First-principles data

r2SCAN+U run on monoclinic Eu2Co(BO3)2 (C2/m) finished: TC = 29 K, mean-field transition temperature TMF = 60 K, Weiss constant θ = -11 K
r²SCAN run on Rb3NaSc2Cl9 (P-3m1) finished: TC = 103 K, mean-field transition temperature TMF = 222 K, Weiss constant θ = 222 K, bandwidth of the spin-wave dispersion = 462 meV
r2SCAN+U run on orthorhombic FrMnFeF6 (Imma) finished: TC = 109 K, mean-field transition temperature TMF = 231 K, Weiss constant θ = -433 K, bandwidth of the spin-wave dispersion = 31 meV
r2SCAN+U+rVV10 run on monoclinic NiNCl2 (C2/m) finished: TC = 15 K, mean-field transition temperature TMF = 69 K, Weiss constant θ = 69 K, bandwidth of the spin-wave dispersion = 30 meV